Simulation summary

amorphous SrTiO3, Si on Ti's site
functional: DFT-HSE06
remark: this method failed its lab check; a learned potential made the glass; the carrier often lies away from the defect
standard deviation of the (0/-1) charge transition level above the VBM across sites: 0.16 eV
standard deviation of the (-1/-2) charge transition level above the VBM across sites: 0.14 eV

amorphous Al2HfO5, molybdenum dopant on an aluminum site
functional: DFT-HSE06
remark: this method failed its lab check; a learned potential made the glass
standard deviation of the (+3/+2) charge transition level above the VBM across sites: 0.38 eV
standard deviation of the (+2/+1) charge transition level above the VBM across sites: 0.30 eV
standard deviation of the (+1/0) charge transition level above the VBM across sites: 0.55 eV
standard deviation of the (0/-1) charge transition level above the VBM across sites: 0.29 eV